With r2SCAN+rVV10, we obtain for C10H10S8 (No. 2) a formation energy per atom of 0.09 eV per atom.
Calculations on a (410)-oriented Cs2ScRe(CN)6 surface (No. 225) with r2SCAN+rVV10 (remark: perhaps lowered by a distortion) yield a surface energy σ of 0.73 J/m2.
Calculations on TiV4W (No. 216) with PET-OMat-S (machine-learned potential) yield a polycrystalline P-wave velocity of 5.390 km s⁻¹, an aggregate shear-wave velocity VS of 2.353 km s⁻¹ and a Debye temperature from elastic constants of 324.5 K.
Calculations on MgNi3(P2O7)2 (No. 14) with r2SCAN+U yield a band gap pressure coefficient of 13.3 meV/GPa, a calculated band gap volume deformation potential of -1.53 eV, a calculated volume deformation potential of the minimum direct band gap of -1.58 eV, a logarithmic derivative of the magnetic moment with respect to volume of -0.01 and a B of 115 GPa.